DFT results

BeBCN<sub>3</sub> (space group P2<sub>1</sub>/m, No. 11) was studied in r2SCAN, where its unit cell volume equals 112.0 Å³ and its number of formula units Z equals 2.
Within MACE-MPA-0 (machine-learned potential), Bi2O2Se (space group Immm) is found to have a conventional cell volume (Z = 2) of 230.3 Å³ and a volume per atom of 23.03 Å³.
Within r2SCAN, GdWH<sub>8</sub> (space group I4mm, No. 107) is found to have a unit cell volume of 173.0 Å³ and a number of formula units Z of 2.
Within PBE, V5ZnB4 (space group P4/m) is found to have a volume of the conventional unit cell of 99.40 Å³ and a number of atoms in the cell of 10.